compound & symmetry & functional & result \\
\hline
WO2 & Pa-3 & DFT-PBEsol & volume of the conventional unit cell (12 atoms) 122.3 Å³ \\
Al6P2As3Sb & Pmm2 & DFT-r2SCAN & volume of the conventional unit cell (12 atoms) 276.1 Å³; volume per atom 23.01 Å³ \\
MnNiCu2O4 & P2/m & r2SCAN+U & volume of the conventional unit cell (8 atoms) 86.00 Å³; volume per atom 10.75 Å³ \\
RuMoVTa & F-43m & DFT (LDA) & volume of the conventional unit cell (Z = 4) 230.3 Å³ \\
AuBaP & P63/mmc & r2SCAN+rVV10 & volume of the conventional unit cell (Z = 2) 152.1 Å³ \\
AlLaSe2 & Pmn21 & DFT-PBEsol & volume of the conventional unit cell (8 atoms) 187.1 Å³; volume per atom 23.38 Å³ \\
Ca2SnS4 & Pmn21 & r2SCAN+rVV10 & volume of the conventional unit cell 363.3 Å³; number of formula units Z 2 \\
Al2NP & P3m1 & PET-OMat-S (machine-learned potential) & volume of the conventional unit cell (4 atoms) 60.98 Å³ \\
TiCu2Na2Te4 & C2/m & DFT-r2SCAN & volume of the conventional unit cell 445.6 Å³; number of atoms in the cell 18 \\
Ag2Co4TaTi & P-4m2 & DFT (LDA) & volume of the conventional unit cell (8 atoms) 100.2 Å³ \\
Ga2PN & P-4m2 & DFT-r2SCAN & volume of the conventional unit cell (Z = 1) 61.79 Å³ \\
Sn2AsBr & R-3m & r2SCAN+rVV10 & volume of the conventional unit cell (hexagonal axes, Z = 3) 339.7 Å³; volume per atom 28.31 Å³ \\
CoNa2TeO6 & R3 & r2SCAN+U & volume of the conventional unit cell (hexagonal axes, Z = 3) 353.4 Å³ \\
TiPt2S6 & P-3m1 & r2SCAN+rVV10 & volume of the conventional unit cell 172.6 Å³; number of atoms in the cell 9 \\
Cu6YTl8LiF24 & Pm-3 & DFT-PBEsol & volume of the conventional unit cell 575.2 Å³; number of formula units Z 1 \\
BiCaKI6 & P312 & DFT-HSE06 & volume of the conventional unit cell 432.0 Å³; number of atoms in the cell 9 \\
ordered Ge0.7Si0.3 & R3m & Tersoff (force field) & volume of the conventional unit cell (hexagonal axes, 30 atoms) 654.0 Å³ \\
PtHfTiSe6 & P312 & r2SCAN+rVV10 & volume of the conventional unit cell (Z = 1) 211.7 Å³; volume per atom 23.52 Å³ \\
AlHf6SiC4 & P-6m2 & DFT-PBEsol & volume of the conventional unit cell (12 atoms) 176.3 Å³; volume per atom 14.69 Å³ \\
TcF4 & I4/mmm & optB86b-vdW & volume of the conventional unit cell (10 atoms) 124.1 Å³ \\
Pd4Se3O & I-42m & DFT (LDA) & volume of the conventional unit cell 285.6 Å³; number of formula units Z 2 \\
Cs2Mg(TeO3)2 & R-3m & r2SCAN+rVV10 & volume of the conventional unit cell (hexagonal axes) 614.8 Å³; number of atoms in the cell 33; volume per atom 18.63 Å³ \\
GeSi7 & Pmm2 & GFN1-xTB (tight binding) & volume of the conventional unit cell 178.2 Å³; number of formula units Z 1; volume per atom 22.28 Å³ \\
HfTi3N2 & Amm2 & DFT-PBEsol & volume of the conventional unit cell 153.6 Å³; number of formula units Z 2; volume per atom 12.80 Å³ \\
SiAsSe & Pnna & r2SCAN+rVV10 & volume of the conventional unit cell (24 atoms) 589.4 Å³ \\
Ga4NP2Sb & P3m1 & DFT-PBEsol & volume of the conventional unit cell (8 atoms) 157.5 Å³ \\
ZnIn4N4S & R3m & DFT-PBEsol & volume of the conventional unit cell (hexagonal axes) 484.4 Å³; number of formula units Z 3 \\
PbSnBe2As4 & I-4 & DFT-PBEsol & volume of the conventional unit cell 359.5 Å³; number of atoms in the cell 16 \\
CuLi2S2 & I-4 & DFT-PBE & volume of the conventional unit cell (20 atoms) 340.8 Å³ \\
AgBSn & P63/mmc & DFT-PBEsol & volume of the conventional unit cell (Z = 2) 105.3 Å³ \\
CuAuC2N2 & Immm & DFT-r2SCAN & volume of the conventional unit cell 191.5 Å³; number of formula units Z 2; volume per atom 15.96 Å³ \\
SnRb2Br5Cl & I4mm & r2SCAN+rVV10 & volume of the conventional unit cell (18 atoms) 580.5 Å³ \\